Simulation summary

The hydrogen interstitial in CdSnAsP in I212121 was studied in a hydrogen-like model (on r2SCAN+rVV10's band mass) (remark: a hydrogen-like estimate), where its donor level below the CBM (HSE06) equals 0.00 eV and its HSE06 depth of the defect's deepest level from the nearer band edge equals 0.00 eV.
A native oxygen interstitial in R-Nb2O5 in C2/m was studied in the study of a defect in HSE06 (with r2SCAN's lattice and size correction), where its donor level below the CBM (HSE06) equals 2.70 eV, its defect acceptor ionization energy EA − EV calculated with HSE06 equals 2.12 eV and its HSE06 depth of the defect's deepest level from the nearer band edge equals 1.70 eV.
The hydrogen interstitial in SrZnO2 in Pnma was studied in the study of a defect in HSE06 (with r2SCAN's lattice and size correction), where its donor level below the CBM (HSE06) equals 0.37 eV, its defect acceptor ionization energy EA − EV calculated with HSE06 equals 3.46 eV, its HSE06 depth of the defect's deepest level from the nearer band edge equals 0.37 eV and its HSE06 ΔE_form(H_i, q = +1) at the top of the valence band with the chemical potential taken from H2 gas equals -1.53 eV.